DFT results

r2SCAN gives CsLaSe2 [P-3m1] a conventional cell volume (Z = 1) of 147.2 Å³ and a volume per atom of 36.81 Å³.
r2SCAN gives half-Heusler LiMgSb [#216] a unit cell volume (Z = 4) of 289.0 Å³ and a volume per atom of 24.08 Å³.
r2SCAN+rVV10 predicts that ordered TlI$_{0.5}$Cl$_{0.5}$ [#6] has a volume of the unit cell of 138.1 Å³, a number of atoms in the cell of 4 and a volume per atom of 34.52 Å³.
r2SCAN predicts that Ga1 Hf3 In1 Si1 Ta2 [#11] has a cell volume of 300.6 Å³ and a number of formula units Z of 2.
r2SCAN predicts that hcp Mg has a cell volume V (2 atoms) of 44.85 Å³.
r2SCAN predicts that Cr2 Pt2 Ta3 Ti1 [#107] has a cell volume V (16 atoms) of 246.4 Å³.
SevenNet-l3i5 (machine-learned potential) predicts that Fe5 Pt3 [#123] has a unit-cell volume of 109.9 Å³ and a number of atoms in the cell of 8.
TPSS gives L10 VIr a unit cell volume (Z = 1) of 27.38 Å³ and a volume per atom of 13.69 Å³.
PBEsol gives Al2 C1 N1 Ti4 [#164] a unit cell volume of 106.0 Å³ and a number of formula units Z of 1.
PET-OMat-S (machine-learned potential) predicts that Fe1 Ti5 [#65] has a conventional cell volume (Z = 2) of 189.6 Å³.
LDA gives 4H-SnS$_2$ [#186] a cell volume of 129.7 Å³ and a number of formula units Z of 2.
PET-OMAD-S (machine-learned potential) predicts that rock-salt PbSe [Fm-3m] has a cell volume V (Z = 4) of 227.5 Å³ and a volume per atom of 28.44 Å³.
SevenNet-0 (machine-learned potential) predicts that TiPtNiZn [I-4m2] (remark: doubtful: it relaxed to a cell whose proportions differ from the given one's by over 8%) has a unit cell volume (Z = 2) of 111.9 Å³ and a volume per atom of 13.98 Å³.
HSE06 predicts that Ga2 In1 Pd4 Sc1 [#123] has a unit-cell volume of 128.6 Å³, a number of atoms in the cell of 8 and a volume per atom of 16.08 Å³.
PBE predicts that Cl6 Cs1 Rb1 Sn1 [#216] has a unit-cell volume of 1190 Å³ and a number of formula units Z of 4.
r2SCAN predicts that O5 Sc1 Si1 Y1 [#15] has a unit cell volume (Z = 8) of 794.9 Å³ and a volume per atom of 12.42 Å³.
PET-OMat-S+D3(BJ) (machine-learned potential) predicts that Sb2 Se3 [#62] has a unit cell volume (Z = 4) of 528.1 Å³.
PBEsol predicts that AlGa4NSb4 [R3m] has a volume of the conventional unit cell (hexagonal axes, 30 atoms) of 742.9 Å³.
PET-OMAD-S (machine-learned potential) predicts that ZrTaNb2N4 [R-3m] has a cell volume V (hexagonal axes) of 258.7 Å³, a number of atoms in the cell of 24 and a volume per atom of 10.78 Å³.
r2SCAN gives Ag2 Ba1 Te2 [#139] a unit cell volume of 294.6 Å³ and a number of formula units Z of 2.
r2SCAN gives C4 Nb3 Ti1 [#65] a unit-cell volume (16 atoms) of 175.8 Å³.
r2SCAN gives zinc-blende SnC [F-43m] a unit cell volume (Z = 4) of 128.9 Å³.
r2SCAN+rVV10 predicts that CsPbYBr6 [P312] has a unit cell volume of 372.4 Å³, a number of atoms in the cell of 9 and a volume per atom of 41.38 Å³.
SevenNet-0 (machine-learned potential) predicts that O8 Si1 Ti3 [#12] has a cell volume (24 atoms) of 239.6 Å³.
CHGNet 0.3.0+D3(BJ) (machine-learned potential) predicts that ordered MoS$_{0.5}$Se$_{1.5}$ [#156] has a conventional cell volume (6 atoms) of 114.5 Å³.
PBEsol gives Al2 As3 Ga1 [#156] a conventional cell volume of 137.1 Å³ and a number of atoms in the cell of 6.
PBEsol predicts that Ge3 Pb1 [#156] has a unit-cell volume (Z = 2) of 210.9 Å³ and a volume per atom of 26.36 Å³.
PBEsol gives Cr2 Nb1 Ta2 Ti3 W8 [#6] a unit cell volume of 247.0 Å³ and a number of atoms in the cell of 16.
MACE-MPA-0 (machine-learned potential) predicts that ZnNi5V4O16 [C2/m] has a unit cell volume (Z = 2) of 588.1 Å³.
PBEsol gives rock-salt GeSe [Fm-3m] a volume of the unit cell of 172.1 Å³ and a number of atoms in the cell of 8.
r2SCANh predicts that K1 P1 S2 Y2 [#164] has a cell volume V of 149.4 Å³ and a number of formula units Z of 1.
r2SCAN+rVV10 gives Hg3 S6 Ta1 W2 [#26] a unit cell volume (Z = 2) of 493.9 Å³.